Simulation summary

1. Nd4V5Si4O22 in P-1: DFT-HSE06 (remark: 4f moments left out) maximum absolute local magnetic moment on V (atomic-sphere integration) 1.53 μ_B
2. Cd3SbBrCl2 in Pm: DFT-HSE06 theoretical Eg 1.23 eV
3. ScCr2B6 in P6/mmm: r2SCAN+rVV10 ΔHf -0.55 eV per atom
4. CaBiO3 in P21/c: DFT-r2SCAN atomic volume 14.4 Å³/atom
5. Na2AgAs in Cmcm, n-type conduction: r2SCAN + SOC (remark: The undoped crystal's own electrons and holes change the coefficient by 10 μV/K or more up to 10¹⁸ per cm³ at 900 K, and the second set's often at heavier doping and lower temperature too. Those values hang on the gap, and on giving electrons and holes the same relaxation time. r2SCAN usually makes a gap too narrow. HSE06 gives these bands a gap of 1.22 eV) (PF/τ)_max (300 K) 8.3 ×10¹⁰ W/(m K² s), (PF/τ)_max (600 K) 28 ×10¹⁰ W/(m K² s), (PF/τ)_max (900 K) 53 ×10¹⁰ W/(m K² s)
6. NiRhTe4 in C2/m: r2SCAN+rVV10 ΔHf -0.35 eV per atom
7. ThCr2Si2-type BaRu2As2 in I4/mmm: DFT-r2SCAN average Ba Bader charge 1.34 e, average Ru Bader charge -0.19 e, average As Bader charge -0.48 e
8. Ba2AlSbS5 in Pnma: r2SCAN+rVV10 shifted to the HSE06 gap index of refraction for a-polarized light (589 nm) 2.41, index of refraction for b-polarized light (589 nm) 2.51, refractive index for 589 nm light polarised parallel to the c-axis 2.45
9. Sc2NiAs in Amm2, -3% biaxial strain in the (001) plane, other dimensions held: PET-OMat-S (machine-learned potential) lowest zone-center optical phonon frequency (negative if imaginary) 132.9 1/cm
10. NZP-type CaTi4(PO4)6: r2SCAN shifted to the HSE06 gap direct absorption edge (α = 1 μm⁻¹) 4.64 eV, theoretical offset of the absorption onset above the band gap 0.00 eV, direct absorption edge (α = 10 μm⁻¹) 4.69 eV, direct optical absorption coefficient α at λ = 589 nm 0.00 per μm, ideal PCE at 0.5 μm absorber thickness (direct transitions only) 0.0 %
11. Ca3In2Si3O12 in Ia-3d, In antisite on the Ca site (In_Ca): r2SCAN with HSE06 band edges unpaired-electron count n_unp at a net charge of +1 0.00, unpaired-electron count n_unp at a net charge of 0 1, unpaired-electron count n_unp at a net charge of -1 0.00
12. CoNi2Ag3Al6 in Pm: DFT-PBEsol net spin moment 0.02 μB per atom
13. CdAs2 in I4122: AFQMC on cohesion (against r2SCAN+rVV10) cohesive energy correction ΔE_coh from AFQMC -0.21 eV per atom
14. YPd9Au2 in P4/mmm: DFT-r2SCAN (remark: metallic, and in good metals electrons carry most of the heat) K/G 3.41, vl 4.25 km/s, S-wave velocity VS 1.95 km/s, average sound speed v_avg 2.20 km/s, T_Debye 259 K, minimum lattice thermal conductivity κ_min 0.71 W/mK
15. CuPtSbO6 in P-31c: DFT-r2SCAN slope of ln(magnetic moment) vs. ln(volume) 0.05, B 145 GPa
16. SrAg2Si2 in I4/mmm: DFT-r2SCAN silicon electric field gradient (Vzz) -0.10 ×10²¹ V/m², asymmetry parameter of the electric field gradient at Si 0.00